Simulation summary

When Ni₂FeS₄ (Fd3̄m, cubic) is calculated with DFT (r2SCAN), the Ni-3d N(EF) per eV per Ni atom is 0.33, the Fe-3d N(EF) per eV per Fe atom is 0.62 and the S-3p N(EF) per eV per S atom is 0.44. We ran DFT (r2SCAN) on Fe₅Rh₆Ge (P2/m, monoclinic) and found that its Fe-3d N(EF) per eV per Fe atom is 0.43, its Rh-4d N(EF) per eV per Rh atom is 0.16, its Ge-4s N(EF) per eV per Ge atom is 0.021 and its Ge-4p N(EF) per eV per Ge atom is 0.15.